First-principles data

[DD-RSH-CAM] orthorhombic BaZnTe₂O₇ in Ama2, N_{O}, Wyckoff site 4b, x = 0.25, y = 0.48, z = 0.97: transition level ε(2+/+) measured from the VBM = 1.78 eV, transition level ε(2+/+) measured down from the CBM = 3.41 eV, transition level ε(+/0) measured from the VBM = 2.31 eV, transition level ε(+/0) measured down from the CBM = 2.88 eV, transition level ε(0/-) measured from the VBM = 2.87 eV, transition level ε(0/-) measured down from the CBM = 2.32 eV
[r2SCAN with HSE06 band edges] Hf3O3N2 in Cmcm, O vacancy, site 8f at 0 0.04 0.12 (remark: further charges may be stable): transition level ε(0/-) measured from the VBM = 4.21 eV, transition level ε(-/2-) measured from the VBM = 4.52 eV
[DD-RSH-CAM] Cu2BeSnSe4 in I-4, Cu on Sn's site (remark: further charges may be stable): transition level ε(0/-) measured from the VBM = 0.60 eV, transition level ε(0/-) measured down from the CBM = 0.93 eV, transition level ε(-/2-) measured from the VBM = 0.72 eV, transition level ε(-/2-) measured down from the CBM = 0.81 eV
[DFT-HSE06] Hf₁₈.₁₈Si₁₈.₁₈O₄₅.₄₅N₁₈.₁₈ glass, Ti_{Hf}, mean value for the sites sampled (remark: this method failed its lab check in oxides; a learned potential made the glass): transition level ε(+/0) measured from the VBM = 0.55 eV, transition level ε(+/0) measured down from the CBM = 3.84 eV, transition level ε(0/-) measured from the VBM = 2.78 eV, transition level ε(0/-) measured down from the CBM = 1.60 eV, transition level ε(-/2-) measured from the VBM = 4.04 eV, transition level ε(-/2-) measured down from the CBM = 0.34 eV
[r2SCAN with HSE06 band edges] AgCd2AlO4 in I-42m, Co on Al's site: transition level ε(+/0) measured from the VBM = 1.16 eV, transition level ε(+/0) measured down from the CBM = 0.20 eV
[DFT-HSE06] As2O5 in P41212, Mo on As's site, site 4a at 0.1 0.1 0: transition level ε(+/0) measured from the VBM = 2.40 eV, transition level ε(+/0) measured down from the CBM = 1.29 eV, transition level ε(0/-) measured from the VBM = 3.61 eV, transition level ε(0/-) measured down from the CBM = 0.08 eV
[DFT-HSE06] MgCdTe2 in R3m, N on Te's site, site 3a at 0 0 0.37 (remark: further charges may be stable): transition level ε(+/-) measured from the VBM = 0.17 eV, transition level ε(+/-) measured down from the CBM = 2.05 eV
[DD-RSH-CAM] monoclinic Rb₂TbScTe₄ in P2/m, N_{Te}, Wyckoff site 2m, x = 0.24, y = 0, z = 0.7 (remark: further charges may be stable; 4f levels left out): transition level ε(+/-) measured from the VBM = 0.08 eV, transition level ε(+/-) measured down from the CBM = 2.03 eV
[DFT-HSE06] MgSn2O3 in Pnma, Sb on Sn's site, site 4c at 0.36 0.25 0.83 (remark: further charges may be stable): transition level ε(+/-) measured from the VBM = 1.28 eV, transition level ε(+/-) measured down from the CBM = 0.35 eV, transition level ε(-/3-) measured from the VBM = 1.42 eV, transition level ε(-/3-) measured down from the CBM = 0.20 eV
[r2SCAN+rVV10 with HSE06 band edges] monoclinic iodyl disulfate in P2₁/c, F_{O}, 4e site (0.08, 0.67, 0.68): transition level ε(+/-) measured from the VBM = 2.82 eV, transition level ε(+/-) measured down from the CBM = 1.51 eV
[r2SCAN with HSE06 band edges] rutile germanium(IV) oxide, Ga_{Ge} (remark: further charges may be stable): transition level ε(0/-) measured from the VBM = 0.66 eV, transition level ε(0/-) measured down from the CBM = 3.07 eV
[DFT-HSE06] Sr2MgWO6 in I4/m, Mg on Sr's site: transition level ε(2+/0) measured from the VBM = 0.92 eV, transition level ε(2+/0) measured down from the CBM = 3.53 eV